La2Zn3In3 intermetallic in Pmmm, orthorhombic was studied in r²SCAN, where its bandwidth of hyperbolic dispersion equals 0.00 eV and its ⟨ε2^inter⟩ (800–2500 nm) equals 54.
Within r²SCAN, BaSrGeO4 in P212121, orthorhombic is found to have an electron band mass of 0.42 m_e.
Within r²SCAN, the potassium silver hydride KAgH2 in I-42d, tetragonal is found to have a Vzz(K) of 0.59 ×10²¹ V/m², a (Vxx − Vyy)/Vzz at the K site of 0.00, a K NQCC (absolute value) of 0.855 MHz, a highest K NQR frequency of 0.427 MHz, a Vzz(Ag) of 2.09 ×10²¹ V/m² and a (Vxx − Vyy)/Vzz at the Ag site of 0.00.
Within r²SCAN, Zr4In3 intermetallic in P6/mmm, hexagonal is found to have a plasma frequency of 3.79 eV, a root mean square (RMS) electron velocity on the Fermi surface of 5.91 ×10⁵ m/s, an interconnect figure of merit ρλ of 21.6 ×10⁻¹⁶ Ω m², a lowest free-carrier plasma energy of 2.99 eV, a maximum plasma energy ħω_p of 5.02 eV and a ρλ along the most favorable axis of 13.4 ×10⁻¹⁶ Ω m².
Within r2SCAN+rVV10, La2CoInBi intermetallic in P4/mmm, tetragonal is found to have a heat of formation of -0.63 eV per atom.
MgTe6O13 in R-3, rhombohedral (at T = 300 K) was studied in r²SCAN, where its heat-carrier mean free path (median) equals 40 nm, its median vg of heat-carrying phonons equals 2.3 km s⁻¹ and its median relaxation time τ of the heat carriers equals 14 ps.
Within r²SCAN, the gadolinium bismuth oxide Gd3BiO7 in P-1, triclinic (at T = 300 K) is found to have a cubic force at classical thermal amplitudes (% of harmonic) of 15, a four-phonon share of heat-carrying phonon scattering in per cent of 10 and a percent of lattice heat conduction due to interband phonon tunneling of 15.
Within r2SCAN+SOC, free carriers (electrons) in lead tin telluride PbSnTe2 in R-3m, rhombohedral (remark: The undoped crystal's own electrons and holes change the coefficient by 10 μV/K or more up to 10¹⁸ per cm³ at 300 K, up to 10¹⁹ at 600 K and up to 10²⁰ at 900 K, and the second set's often at heavier doping and lower temperature too. Those values, of which some even have their sign reversed, hang on the gap, and on giving electrons and holes the same relaxation time. r2SCAN usually makes a gap too narrow. HSE06 gives these bands a gap of 0.06 eV) is found to have a thermopower S with 1e+18 carriers/cm³ at 600 K of 8 μV/K, a thermopower S with 1e+19 carriers/cm³ at 600 K of -133 μV/K and a thermopower S with 1e+20 carriers/cm³ at 600 K of -126 μV/K.